First-principles data

r2SCAN meta-GGA gives Mg₃ZnS₂Te₂ (#25) a unit cell volume (8 atoms) of 214.1 Å³ and a volume per atom of 26.77 Å³.
HSE06 hybrid DFT gives ScIn₂Al₂N₅ (#8) a volume of the conventional unit cell (20 atoms) of 260.0 Å³ and a volume per atom of 13.00 Å³.
r2SCAN+rVV10 gives KFePuSe₃ (#11) a volume of the conventional unit cell of 341.2 Å³, a number of formula units Z of 2 and a volume per atom of 28.43 Å³.
r2SCAN meta-GGA predicts that GaIn₂As₃ (#156) has a volume of the conventional unit cell (6 atoms) of 159.6 Å³.
PET-OMat-S (machine-learned potential) gives rock-salt SrSe (Fm-3m) a cell volume V (Z = 4) of 250.6 Å³ and a volume per atom of 31.32 Å³.
r2SCAN meta-GGA gives V₄Mo₃Al (#123) a cell volume of 114.6 Å³ and a number of atoms in the cell of 8.
r2SCAN meta-GGA predicts that Pt₇Au (#225) has a cell volume of 497.0 Å³ and a number of atoms in the cell of 32.
r2SCAN meta-GGA predicts that CsKS (#62) has a unit cell volume of 420.8 Å³ and a number of formula units Z of 4.
MACE-MPA-0+D3(BJ) (machine-learned potential) predicts that InGa₅P₆ (#156) has a unit cell volume of 255.0 Å³ and a number of formula units Z of 1.
r2SCAN meta-GGA predicts that Mg2SnS3O (Cm) has a unit cell volume of 300.4 Å³, a number of formula units Z of 2 and a volume per atom of 21.46 Å³.
GGA-PBEsol predicts that NaAgMgSiTe₄ (#82) has a unit cell volume (16 atoms) of 512.2 Å³.
GFN1-xTB (tight binding) predicts that GeSi₃ (#63) has a cell volume of 359.9 Å³ and a number of formula units Z of 4.
GGA-PBEsol predicts that Hg₂SnGeSb₃P (#1) has a unit-cell volume (8 atoms) of 240.9 Å³ and a volume per atom of 30.12 Å³.
r2SCAN+rVV10 gives HfZr₃TiTcSe₁₂ (#1) a cell volume V of 438.7 Å³ and a number of atoms in the cell of 18.
r2SCAN meta-GGA gives HoTl (#221) a unit-cell volume (2 atoms) of 52.72 Å³.
r2SCAN+rVV10 gives Sn₃S₂Se₂Te₂ (#156) a cell volume V of 244.9 Å³ and a number of formula units Z of 1.
HSE06 hybrid DFT gives Pb3HgSSe3 (Cm) a unit cell volume of 472.8 Å³, a number of formula units Z of 2 and a volume per atom of 29.55 Å³.
r2SCAN+rVV10 predicts that Sr2CuAgSb2 (P-6m2) has a unit cell volume of 161.8 Å³ and a number of atoms in the cell of 6.
r2SCAN meta-GGA predicts that RhSbTe (#31) has a volume of the unit cell (Z = 2) of 138.9 Å³.
PET-OMAD-S (machine-learned potential) predicts that Cd₂HgZnTe₄ (#156) has a unit cell volume of 262.1 Å³ and a number of atoms in the cell of 8.
BEEF-vdW gives InAl3P4 (P-43m) a cell volume V of 177.1 Å³ and a number of atoms in the cell of 8.
r2SCAN+D3(BJ) gives scheelite-type HfSiO₄ a unit-cell volume of 231.4 Å³, a number of atoms in the cell of 24 and a volume per atom of 9.642 Å³.
GGA-PBEsol gives L21 LaAg₂In a volume of the conventional unit cell of 358.7 Å³ and a number of atoms in the cell of 16.
r2SCAN meta-GGA gives Fe₄AlGe (#156) a cell volume of 73.62 Å³ and a number of formula units Z of 1.
GGA-PBEsol predicts that CsKZn₂As₂ (#164) has a unit cell volume of 166.5 Å³, a number of atoms in the cell of 6 and a volume per atom of 27.76 Å³.
GGA-PBEsol gives Ba₂Sc₂O₅ (#55) a unit cell volume (18 atoms) of 275.7 Å³.
GGA-PBEsol predicts that Co₄Ag₃ (#139) has a volume of the conventional unit cell of 184.9 Å³ and a number of atoms in the cell of 14.
r2SCAN+D3(BJ) gives C₄H₉As₇ (#11) a volume of the unit cell (Z = 2) of 609.2 Å³ and a volume per atom of 15.23 Å³.
r2SCAN+rVV10 gives NOF (Pnma) a cell volume of 154.9 Å³ and a number of atoms in the cell of 12.
MACE-MPA-0 (machine-learned potential) gives Hf3Al5 (Pmmm) a volume of the conventional unit cell (Z = 1) of 143.1 Å³.
PET-OMat-S (machine-learned potential) predicts that Mn₃Ga (#194) (remark: not the ground state) has a cell volume V of 96.97 Å³ and a number of atoms in the cell of 8.
r2SCAN meta-GGA gives SrCa₃Po₄ (#221) a unit-cell volume of 291.5 Å³, a number of formula units Z of 1 and a volume per atom of 36.44 Å³.